Simulation summary

| Compound | Space group | Method | Result |
|---|---|---|---|
| NiAg2Cu3 | P2/m | r2SCAN | cell volume V 79.28 Å³; number of formula units Z 1 |
| zirconium iron germanide (Zr2Fe3Ge) | P6_3/mmc | r2SCAN | cell volume V 181.1 Å³; number of atoms in the cell 12; volume per atom 15.09 Å³ |
| cesium osmium iodide (Cs2OsI6) | I4/mmm | r2SCAN | cell volume V (Z = 2) 775.6 Å³; volume per atom 43.09 Å³ |
| NbMo | Cmmm | PBEsol | conventional cell volume 65.05 Å³; number of atoms in the cell 4 |
| C6H7NO3 | P2_1/m | r2SCAN+rVV10 | unit cell volume (Z = 2) 302.3 Å³ |
| intermetallic Cd2LaNi | Cmcm | PET-OMat-S (machine-learned potential) | unit-cell volume (16 atoms) 353.7 Å³; volume per atom 22.11 Å³ |
| rubidium potassium sodium fluoride (Rb2K3NaF6) | C2 | LDA | unit cell volume (24 atoms) 434.0 Å³; volume per atom 18.08 Å³ |
| BeZnTe2 | Pmn21 | SG4 | cell volume V (8 atoms) 197.6 Å³ |
| calcium indium arsenide (CaIn2As2) | P6_3/mmc | r2SCAN+rVV10 | unit cell volume 264.6 Å³; number of atoms in the cell 10 |
| Cu5Ag4 | I4/mmm | r2SCAN | unit cell volume 253.1 Å³; number of atoms in the cell 18 |
| In2PAs | R-3m | PW91 | cell volume V (hexagonal axes) 276.6 Å³; number of formula units Z 3; volume per atom 23.05 Å³ |
| CuIn3P2Te2 | P-4m2 | r2SCAN+rVV10 | volume of the conventional unit cell 220.5 Å³; number of atoms in the cell 8 |
| 4H-Ag | P63/mmc | PBEsol | unit-cell volume (4 atoms) 66.67 Å³ |
| sodium iron arsenide (Na3FeAs2) | Ibam | r2SCAN | unit cell volume (24 atoms) 551.3 Å³; volume per atom 22.97 Å³ |
| copper selenide (Cu4Se3) | Fd-3m | r2SCAN | conventional cell volume (Z = 8) 1051 Å³; volume per atom 18.77 Å³ |
| intermetallic ZrPd3Au2 | Cmmm | BEEF-vdW | unit cell volume 207.9 Å³; number of atoms in the cell 12 |
| Na2HfBrI5 | I4mm | r2SCAN | unit cell volume 822.1 Å³; number of formula units Z 2 |
| luzonite Ga3AlAs4 | - | GFN1-xTB (tight binding) | cell volume 187.2 Å³; number of atoms in the cell 8 |
| intermetallic ScAl2 | P6/mmm | r2SCAN | volume of the unit cell 54.60 Å³; number of atoms in the cell 3 |
| Ba4SbBr3 | P2/c | r2SCAN+rVV10 | unit cell volume (16 atoms) 606.9 Å³ |
| Cs2AuSbCl6 | Fm-3m | optB88-vdW | volume of the unit cell (Z = 4) 1241 Å³ |
| intermetallic KIn2 | Imma | HSE06 | cell volume (Z = 4) 388.9 Å³ |
| ZrTi6C2N5 | Cm | r2SCAN | volume of the unit cell (Z = 2) 283.9 Å³ |
| vanadium silver sulfide (V3AgS6) | R-3 | r2SCAN | cell volume (hexagonal axes, 30 atoms) 548.1 Å³ |